Calculations on Rb2CuBrCl3 (Aea2) with r2SCAN+U+rVV10 yield a net magnetization of 0.058 T.
With r2SCAN+rVV10, we obtain for K4Pu3ZrS8 (R-3m) a net magnetization of 0.45 T and a spin polarization P at the Fermi energy of 100 %.
Calculations on C20H28MnNa2O26 (C2/m) with r2SCAN+U+rVV10 yield a net magnetization of 0.081 T.
With r2SCAN+U+rVV10, we obtain for K2VBr2Cl4 (I4/m) a net magnetization of 0.049 T.
Calculations on Ba6As2NSe (P21/c) with r2SCAN+rVV10 yield a net magnetization of 0.032 T and a spin polarization P at the Fermi energy of 86 %.
With r2SCAN+U, we obtain for FeTi3Sn2(PO4)6 (P1) a net magnetization of 0.099 T.
With DFT-r2SCAN, we obtain for Ti2Fe2RuIrGa2 (P-4m2) a net magnetization of 0.059 T and a spin polarization P at the Fermi energy of 0.0 %.
Calculations on L12 Ni3Cu with DFT-r2SCAN yield a net magnetization of 0.47 T and a spin polarization P at the Fermi energy of -62 %.
With r2SCAN+U, we obtain for Sr2NiRuO6 (Fm-3m) a net magnetization of 0.39 T and a spin polarization P at the Fermi energy of 100 %.
Calculations on C26H36MnN2O14 (P-1) with r2SCAN+rVV10 yield a net magnetization of 0.084 T.
Calculations on Mn5Te8 (C2/m) with r2SCAN+rVV10 yield a net magnetization of 0.66 T and a spin polarization P at the Fermi energy of 92 %.
Calculations on CrNi4Cu (P4/mmm) with DFT-r2SCAN yield a net magnetization of 0.28 T and a spin polarization P at the Fermi energy of -48 %.
Calculations on HfMnRhPt (I-4m2) with DFT-r2SCAN yield a net magnetization of 0.86 T and a spin polarization P at the Fermi energy of -14 %.
Calculations on Sc3Mg (P63/mmc) with DFT-r2SCAN yield a net magnetization of 0.21 T and a spin polarization P at the Fermi energy of 23 %.
Calculations on Y9Mg3C2 (P-3m1) with DFT-r2SCAN yield a net magnetization of 0.056 T and a spin polarization P at the Fermi energy of -64 %.
Calculations on K2PaBr2Cl4 (I4/mmm) with r2SCAN+rVV10 yield a net magnetization of 0.041 T.